Cu2HgSiSeS3 (No. 8), temperature: 300, mass of: Hg, mass: 65.4 by Boltzmann equation in the hybrid HSE06, with Hg's mass set to 65.4 => average κL at 300 K (HSE06 BTE, one element's mass modified) 2.57 W/m-K, lattice thermal conductivity along the most conductive direction at 300 K from the Boltzmann transport equation (HSE06, atomic mass of one element changed) 3.08 W/m-K, smallest eigenvalue of κ_lat (HSE06, phonon BTE, T = 300 K, one element's mass altered) 1.84 W/m-K, κL,max/κL,min at 300 K (HSE06 phonon BTE, mass of one element altered) 1.67, average isotopically pure lattice thermal conductivity at 300 K (BTE, HSE06, atomic mass of one element changed) 2.58 W/m-K, phonon ⟨Γ/ω⟩ at 300 K (HSE06, BTE, modified mass for one element) 4.26 %